| formula | symmetry | functional | remark | result |
|---|---|---|---|---|
| K2FeO4 | Pnma | r2SCAN+U | - | decomposition energy per O2 released 1.20 eV per molecule; first-step weight loss due to O2 release 12.1 % |
| Ra3BaCo4O12 | Imm2 | r2SCAN+U | the crystal is unstable | decomposition energy per O2 released 2.50 eV per molecule |